compound & space group & method & result \\
\hline
monoclinic Ag2NiO2 & C2/m & DFT-r2SCAN & maximum ρλ over the transport axes 43.3 ×10⁻¹⁶ Ω m² \\
La4RuRh2 & C2/m & DFT-r2SCAN & maximum ρλ over the transport axes 42.1 ×10⁻¹⁶ Ω m² \\
tetragonal BaSc2As2O & P4/mmm & DFT-r2SCAN & maximum ρλ over the transport axes 76.6 ×10⁻¹⁶ Ω m² \\
hexagonal Gd3Pt2Tl3 & P-62m & DFT-r2SCAN & maximum ρλ over the transport axes 35.7 ×10⁻¹⁶ Ω m² \\
Ti2CdC MAX phase & - & DFT-r2SCAN & maximum ρλ over the transport axes 68.4 ×10⁻¹⁶ Ω m² \\
monoclinic Ti2V4Fe3C3 & C2/c & DFT-r2SCAN & maximum ρλ over the transport axes 25.8 ×10⁻¹⁶ Ω m²; degree of spin polarization of the current 13 % \\
trigonal Mg2RhZn6 & P-3m1 & DFT-r2SCAN & maximum ρλ over the transport axes 15.0 ×10⁻¹⁶ Ω m² \\
rhombohedral Sr4Pt2Au & R-3m & DFT-r2SCAN & maximum ρλ over the transport axes 25.4 ×10⁻¹⁶ Ω m² \\
trigonal Ba3YbTa2O9 & P-3m1 & DFT-r2SCAN & maximum ρλ over the transport axes 300 ×10⁻¹⁶ Ω m² \\
orthorhombic CaAg2SnSe4 & Imma & DFT-r2SCAN & maximum ρλ over the transport axes 70.9 ×10⁻¹⁶ Ω m² \\
Ba2Au3InBi4 & P-4m2 & r2SCAN+rVV10 & maximum ρλ over the transport axes 218 ×10⁻¹⁶ Ω m² \\
Zr5Sn & P-62m & DFT-r2SCAN & maximum ρλ over the transport axes 25.9 ×10⁻¹⁶ Ω m² \\
Ni6SnS2 & I4mm & DFT-r2SCAN & maximum ρλ over the transport axes 67.6 ×10⁻¹⁶ Ω m²; degree of spin polarization of the current 14 % \\
tetragonal Ni12Ga3Sn & P4/mmm & DFT-r2SCAN & maximum ρλ over the transport axes 21.6 ×10⁻¹⁶ Ω m²; degree of spin polarization of the current 16 % \\
monoclinic Ag4CuCl7 & Cm & r2SCAN+U+rVV10 & maximum ρλ over the transport axes 451 ×10⁻¹⁶ Ω m²; degree of spin polarization of the current 9 % \\
monoclinic BaCaNi & P2_1/m & r2SCAN+rVV10 & maximum ρλ over the transport axes 48.2 ×10⁻¹⁶ Ω m² \\